DFT results

We ran SevenNet-0 (machine-learned potential) on HfTa$_3$Ge$_2$ [Fmm2, orthorhombic] and found that its unit-cell volume is 423.7 Å³, its number of formula units Z is 4 and its volume per atom is 17.65 Å³. We ran r²SCAN on copper cadmium germanium sulfide (Cu$_2$CdGeS$_4$) [I$\bar{4}$2m, tetragonal] and found that its unit cell volume is 316.0 Å³ and its number of atoms in the cell is 16.